Computed values

rVV10 gives TaSn2SSe5 in Cm a unit cell volume (18 atoms) of 471.8 Å³. MACE-MPA-0 (machine-learned potential) predicts that Zn3Cd2SSe4 in R3m has a unit cell volume (hexagonal axes) of 764.3 Å³ and a number of formula units Z of 3. r2SCAN meta-GGA gives Mg3Y2LuN3O3 in C2/m a unit cell volume (24 atoms) of 298.1 Å³. HSE06 hybrid DFT gives Ga4Sb3As in P3m1 a unit cell volume of 219.4 Å³ and a number of formula units Z of 1. r²SCAN+U gives Mo2NaO4 in P-1 a unit cell volume of 190.1 Å³, a number of atoms in the cell of 14 and a volume per atom of 13.58 Å³. r2SCAN meta-GGA gives HgBe3Te4 in P-43m a unit cell volume of 204.8 Å³, a number of formula units Z of 1 and a volume per atom of 25.60 Å³. revPBE0 predicts that TlZnRhI6 in P312 has a unit cell volume of 363.6 Å³ and a number of formula units Z of 1. WC gives TiMoSi in F-43m a unit cell volume (Z = 4) of 207.2 Å³.